Computed values

r2SCAN run on Co1 V11 [No. 71], +1.2% axial strain in the [001] direction finished: longest distance from V to its first shell of neighbours = 2.584 Å, mean transverse strain = -0.514 %